C9H18S2Te (P21) / r2SCAN+rVV10 / elastic stiffness constant C44 6.5 GPa / elastic stiffness constant C55 8.3 GPa / elastic stiffness constant C66 6.3 GPa / elastic stiffness constant C15 -0.3 GPa / elastic stiffness constant C25 1.7 GPa / elastic stiffness constant C35 -0.2 GPa
K3Sr2PdO6 (C2/m, monoclinic) / r2SCAN meta-GGA / saturation magnetisation μ_0M_s 0.060 T / spin polarisation P(E_F) -100 %
gallium arsenate (GaAsO4) (I41/amd, tetragonal) / MS0 / formation enthalpy -1.4 eV atom⁻¹; vs experimental value: GaAsO4 (P3121): formation enthalpy = -240.6 kcal/mol, or -1.739 eV/atom (298 K)
CsInBiH (P3m1, trigonal) / r2SCAN+rVV10 / formation enthalpy -0.4 eV atom⁻¹
Ti2InN MAX phase, T = 300 K / r2SCAN meta-GGA (remark: metallic, and in good metals electrons carry most of the heat; the lattice part leaves out scattering by electrons, so may be too high) / electronic thermal conductivity κ_e at 300 K estimated using the Wiedemann-Franz law 22 W/(m K) / lattice thermal conductivity 19 W/(m K) / lattice thermal conductivity κ_l in the absence of isotopic disorder 19 W/(m K) / lattice thermal conductivity at a grain size of 100 nm 12 W/(m K) / thermal diffusivity due to phonons 7.9 mm²/s / volumetric specific heat at constant volume 2.41 MJ/(m³ K) / mode-heat-capacity-weighted average anharmonic linewidth as a percentage of frequency 0.74
C10H10O5Pb (P-1) / r2SCAN+rVV10 / electron effective mass m* 1.80 m0
Pt (Fm-3m), neutral Pt vacancy, Pt-rich / r2SCAN meta-GGA / unrelaxed formation energy E_f 0.96 eV / total magnetic moment change ΔM 0.0 μB
Ba2AlRuO6 (Fm-3m, cubic) / r2SCAN + SOC / O orbital magnetic moment (spin quantization axis along c) 0.003 μB / orbital moment μ_L of O for spins parallel to the a axis 0.003 μB
Eu2H2BrCl (P4mm, tetragonal) / r2SCAN meta-GGA / electron effective mass m* 0.63 m0
Al7P5As2 (R3m, rhombohedral), neutral As vacancy defect (site 2 of 2), 56-site supercell / r2SCAN meta-GGA (remark: doubtful: the moment doesn't fit the electron count, so bands are partly filled on this k-mesh) / net μ_spin per cell 0.778 μB / largest single-site spin moment (m_max) 0.081 μB
FrCuZrSe3 (Cmcm, orthorhombic) / r2SCAN+rVV10 / copper 3d occupation number per atom 9.7 / mean energy of the filled copper 3d states measured from the valence band edge -2.47 eV / zirconium 4d occupation number per atom 2.7 / selenium 4p occupation number per atom 4.8 / mean energy of the filled selenium 4p states measured from the valence band edge -3.19 eV
Rb2GdF5 (Pnma, orthorhombic) / r2SCAN meta-GGA / distance to the convex hull 0.0 meV per atom / cohesive energy (E_coh) 4.94 eV atom⁻¹ / calculated density 4.84 g/cm^3